DFT results

Calculations on silica (space group I-42d) with r²SCAN yield an electron DOS effective mass of 0.55 m_0, an effective conduction band density of states (300 K) of 1e+19 cm⁻³, a CB1–CB2 separation of 3.09 eV, a hole eff. mass of 4.3 m_0, a hole density-of-states effective mass of 6.7 m_0 and an effective valence band density of states (300 K) of 4.3e+20 cm⁻³.
With r2SCAN+rVV10, we obtain for C2H24Co2N22O8 (space group P-1) an electron DOS effective mass of 13 m_0, an effective conduction band density of states (300 K) of 1.1e+21 cm⁻³, a CB1–CB2 separation of 0.93 eV, a hole eff. mass of 7.6 m_0, a hole density-of-states effective mass of 7.8 m_0 and an effective valence band density of states (300 K) of 5.5e+20 cm⁻³.
With r²SCAN, we obtain for Pb2YSbO6 (space group Fm-3m) an electron DOS effective mass of 0.71 m_0, an effective conduction band density of states (300 K) of 1.5e+19 cm⁻³, a CB1–CB2 separation of 1.76 eV, a hole eff. mass of 1.9 m_0, a hole density-of-states effective mass of 8.7 m_0 and an effective valence band density of states (300 K) of 6.4e+20 cm⁻³.
Calculations on Li4IrO5 (space group I4/m) with r²SCAN yield an electron DOS effective mass of 12 m_0, an effective conduction band density of states (300 K) of 1.1e+21 cm⁻³, a CB1–CB2 separation within the CBM spin channel of 0.00 eV, a hole eff. mass of 7.1 m_0, a hole density-of-states effective mass of 15 m_0 and an effective valence band density of states (300 K) of 1.5e+21 cm⁻³.
Calculations on Na2ThP2 (space group P-3m1) with r²SCAN yield an electron DOS effective mass of 2.7 m_0, an effective conduction band density of states (300 K) of 1.1e+20 cm⁻³, a CB1–CB2 separation of 0.74 eV, a hole eff. mass of 1.2 m_0, a hole density-of-states effective mass of 6.4 m_0 and an effective valence band density of states (300 K) of 4.1e+20 cm⁻³.
With r²SCAN, we obtain for NaMgHgF5 (space group C2/c) an electron DOS effective mass of 0.80 m_0, an effective conduction band density of states (300 K) of 1.8e+19 cm⁻³, a CB1–CB2 separation of 2.08 eV, a hole eff. mass of 12 m_0, a hole density-of-states effective mass of 14 m_0 and an effective valence band density of states (300 K) of 1.4e+21 cm⁻³.
Calculations on platinum(II) sulfate (space group P4_2/m) with r²SCAN yield an electron DOS effective mass of 9.1 m_0, an effective conduction band density of states (300 K) of 6.9e+20 cm⁻³, a CB1–CB2 separation of 0.00 eV, a hole eff. mass of 3.2 m_0, a hole density-of-states effective mass of 5.5 m_0 and an effective valence band density of states (300 K) of 3.2e+20 cm⁻³.
Calculations on C16H17ClN2O3 (space group P-1) with r2SCAN+rVV10 yield an electron DOS effective mass of 4.3 m_0, an effective conduction band density of states (300 K) of 2.2e+20 cm⁻³, a CB1–CB2 separation of 0.00 eV, a hole eff. mass of 20 m_0, a hole density-of-states effective mass of 11 m_0 and an effective valence band density of states (300 K) of 9.4e+20 cm⁻³.
Calculations on Na8As2Se (space group C2/m) with r2SCAN+rVV10 yield an electron DOS effective mass of 0.13 m_0, an effective conduction band density of states (300 K) of 1.2e+18 cm⁻³, a CB1–CB2 separation of 1.87 eV, a hole eff. mass of 0.88 m_0, a hole density-of-states effective mass of 1.9 m_0 and an effective valence band density of states (300 K) of 6.5e+19 cm⁻³.
Calculations on ZrH2S (space group R3m) with r²SCAN yield an electron DOS effective mass of 2.9 m_0, an effective conduction band density of states (300 K) of 1.2e+20 cm⁻³, a CB1–CB2 separation of 0.00 eV, a hole eff. mass of 0.23 m_0, a hole density-of-states effective mass of 0.45 m_0 and an effective valence band density of states (300 K) of 7.5e+18 cm⁻³.
With r²SCAN, we obtain for NaAgF3 (space group P2_1/c) an electron DOS effective mass of 9.9 m_0, an effective conduction band density of states (300 K) of 7.8e+20 cm⁻³, a CB1–CB2 separation within the CBM spin channel of 0.00 eV, a hole eff. mass of 4.9 m_0, a hole density-of-states effective mass of 4.3 m_0 and an effective valence band density of states (300 K) of 2.2e+20 cm⁻³.
With r2SCAN+rVV10, we obtain for CsYIn2Cl6 (space group R3) an electron DOS effective mass of 3.2 m_0, an effective conduction band density of states (300 K) of 1.4e+20 cm⁻³, a CB1–CB2 separation of 0.22 eV, a hole eff. mass of 4.9 m_0, a hole density-of-states effective mass of 7.0 m_0 and an effective valence band density of states (300 K) of 4.6e+20 cm⁻³.
Calculations on BiCO3 (space group R-3m) with r2SCAN+rVV10 yield an electron DOS effective mass of 0.96 m_0, an effective conduction band density of states (300 K) of 2.4e+19 cm⁻³, a CB1–CB2 separation of 1.27 eV, a hole eff. mass of 0.66 m_0, a hole density-of-states effective mass of 0.85 m_0 and an effective valence band density of states (300 K) of 2e+19 cm⁻³.
Calculations on Rb2Hg3Se4 (space group Ibam) with r2SCAN+rVV10 yield an electron DOS effective mass of 0.22 m_0, an effective conduction band density of states (300 K) of 2.7e+18 cm⁻³, a CB1–CB2 separation of 0.75 eV, a hole eff. mass of 2.4 m_0, a hole density-of-states effective mass of 5.8 m_0 and an effective valence band density of states (300 K) of 3.5e+20 cm⁻³.
Calculations on CuIn3Sb2Te2 (space group P-4m2) with r2SCAN+rVV10 yield an electron DOS effective mass of 0.023 m_0, an effective conduction band density of states (300 K) of 9e+16 cm⁻³, a CB1–CB2 separation of 1.33 eV, a hole eff. mass of 0.58 m_0, a hole density-of-states effective mass of 1.4 m_0 and an effective valence band density of states (300 K) of 4e+19 cm⁻³.
Calculations on C28H34CdN6O10 (space group P-1) with r2SCAN+rVV10 yield an electron DOS effective mass of 11 m_0, an effective conduction band density of states (300 K) of 9.6e+20 cm⁻³, a CB1–CB2 separation of 0.07 eV, a hole eff. mass of 16 m_0, a hole density-of-states effective mass of 13 m_0 and an effective valence band density of states (300 K) of 1.2e+21 cm⁻³.
Calculations on praseodymium oxytelluride (space group I4/mmm) with r²SCAN yield an electron DOS effective mass of 6.6 m_0, an effective conduction band density of states (300 K) of 4.3e+20 cm⁻³, a CB1–CB2 separation of 1.14 eV, a hole eff. mass of 0.53 m_0, a hole density-of-states effective mass of 2.8 m_0 and an effective valence band density of states (300 K) of 1.1e+20 cm⁻³.
Calculations on Be2FeF6 (space group C2/c) with r2SCAN+U yield an electron DOS effective mass of 21 m_0, an effective conduction band density of states (300 K) of 2.5e+21 cm⁻³, a CB1–CB2 separation within the CBM spin channel of 0.00 eV, an energy distance to the bottom of the conduction band of opposite spin of 0.73 eV, a hole eff. mass of 40 m_0 and a hole density-of-states effective mass of 17 m_0.
Calculations on K2CuUCl8 (space group P2/m) with r2SCAN+U yield an electron DOS effective mass of 5.0 m_0, an effective conduction band density of states (300 K) of 2.8e+20 cm⁻³, a CB1–CB2 separation within the CBM spin channel of 0.24 eV, an energy distance to the bottom of the conduction band of opposite spin of 0.93 eV, a hole eff. mass of 5.5 m_0 and a hole density-of-states effective mass of 4.6 m_0.
Calculations on (H3O)Fe(H5O2)F5·2H2O (space group Pc) with r2SCAN+U+rVV10 yield an electron DOS effective mass of 34 m_0, an effective conduction band density of states (300 K) of 4.9e+21 cm⁻³, a CB1–CB2 separation within the CBM spin channel of 0.00 eV, a hole eff. mass of 25 m_0, a hole density-of-states effective mass of 11 m_0 and an effective valence band density of states (300 K) of 9.4e+20 cm⁻³.
Calculations on BaCu2Se2 (space group Fddd) with r²SCAN yield an electron DOS effective mass of 0.19 m_0, an effective conduction band density of states (300 K) of 2.1e+18 cm⁻³, a CB1–CB2 separation of 0.26 eV, a hole eff. mass of 0.77 m_0, a hole density-of-states effective mass of 1.5 m_0 and an effective valence band density of states (300 K) of 4.8e+19 cm⁻³.
Calculations on C16H36Ag2N4O5 (space group C2) with r2SCAN+rVV10 yield an electron DOS effective mass of 2.0 m_0, an effective conduction band density of states (300 K) of 7.1e+19 cm⁻³, a CB1–CB2 separation of 0.10 eV, a hole eff. mass of 6.8 m_0, a hole density-of-states effective mass of 8.8 m_0 and an effective valence band density of states (300 K) of 6.6e+20 cm⁻³.
Calculations on CdIn2F4 (space group I4/mmm) with r2SCAN+rVV10 yield an electron DOS effective mass of 0.74 m_0, an effective conduction band density of states (300 K) of 1.6e+19 cm⁻³, a CB1–CB2 separation of 0.08 eV, a hole eff. mass of 0.58 m_0, a hole density-of-states effective mass of 2.0 m_0 and an effective valence band density of states (300 K) of 7.3e+19 cm⁻³.
With r2SCAN+U+rVV10, we obtain for InCrSnCl6 (space group P312) an electron DOS effective mass of 5.0 m_0, an effective conduction band density of states (300 K) of 2.8e+20 cm⁻³, a CB1–CB2 separation within the CBM spin channel of 0.05 eV, a hole eff. mass of 1.7 m_0, a hole density-of-states effective mass of 1.9 m_0 and an effective valence band density of states (300 K) of 6.7e+19 cm⁻³.